DFT (r2SCAN) gives Mn2Ge [P63/mmc] (uniaxially strained by -1% along [0001]) a near-Fermi-level density of states (DOS, window half-width ≈ 0.2 eV) of 0.592 states/eV per atom, a spin polarization ratio near the Fermi energy of -10.05 % and a largest atomic spin magnetic moment of 2.937 Bohr magnetons.

PBEsol+SOC gives CrFe2Pd2 [I4/mmm] (at 3 GPa) (remark: doubtful: the result may owe much to the strain of another method's geometry) a near-Fermi-level density of states (DOS, window half-width ≈ 0.2 eV) of 1.049 states/eV per atom and a largest atomic spin magnetic moment of 2.496 Bohr magnetons.

OFR2 gives the Ti2Pt3Zn2(0001) surface [R-3m] (13.2-Å-thick slab) a near-Fermi-level density of states (DOS, window half-width ≈ 0.2 eV) of 0.449 states/eV per atom.

hybrid DFT (HSE06) gives VW [Fd-3m] a near-Fermi-level density of states (DOS, window half-width ≈ 0.2 eV) of 0.774 states/eV per atom, an average electron speed at the Fermi level of 5.878 10⁵ m/s and a relative total energy (Cmmm phase taken as zero) of 5.42 meV/atom.

DFT (r2SCAN) gives TiTaNbAl5 [P4/mmm] a near-Fermi-level density of states (DOS, window half-width ≈ 0.2 eV) of 0.312 states/eV per atom.

DFT (r2SCAN) predicts that HfTi2C2 [P3m1] (at 2.5 GPa) has a near-Fermi-level density of states (DOS, window half-width ≈ 0.2 eV) of 0.347 states/eV per atom.

DFT-PBEsol predicts that the YZrAs(100) surface [P4/nmm] (6.1-Å-thick slab) has a near-Fermi-level density of states (DOS, window half-width ≈ 0.2 eV) of 1.250 states/eV per atom.

DFT-PBEsol gives Pd5PbAs [P4/mmm] a near-Fermi-level density of states (DOS, window half-width ≈ 0.2 eV) of 0.453 states/eV per atom.